LaZnPO (R-3m); MACE-MPA-0+D3(BJ) (machine-learned potential); unit cell volume (hexagonal axes, Z = 6) 434.5 Å³; volume per atom 18.10 Å³
cubic Laves phase GdRh2; DFT (PBEsol); unit cell volume (Z = 8) 415.4 Å³
Ga4BSb5 (I-4m2); PET-OMat-S+D3(BJ) (machine-learned potential); unit cell volume (Z = 2) 527.2 Å³
NaC4N3 (NaTCM) (P-1); r2SCAN meta-GGA; unit cell volume (Z = 2) 247.8 Å³
NaRhP2O7 (P2_1/c); r2SCAN+rVV10; unit cell volume (Z = 4) 503.4 Å³
orthorhombic FeGaO3 (Pna21); r2SCAN+U; unit cell volume 418.4 Å³; number of formula units Z 8
Sc2MgRh5Si2 (P4/mbm); r2SCAN meta-GGA; unit cell volume 305.4 Å³; number of atoms in the cell 20
Ba7GdAlZrTi6O24 (R3m); r2SCAN meta-GGA; unit cell volume (hexagonal axes, Z = 3) 1550 Å³; volume per atom 12.92 Å³
YAg2In (I4/mmm); HISS; unit cell volume 169.3 Å³; number of atoms in the cell 8
AuSnP (Cc); r2SCAN meta-GGA; unit cell volume 279.0 Å³; number of atoms in the cell 12; volume per atom 23.25 Å³
MnFe2Co (I4/mmm); r2SCAN meta-GGA; unit cell volume 93.92 Å³; number of formula units Z 2; volume per atom 11.74 Å³
Li3NbO4 (trilithium niobate) (I-43m); r2SCAN meta-GGA; unit cell volume 592.0 Å³; number of formula units Z 8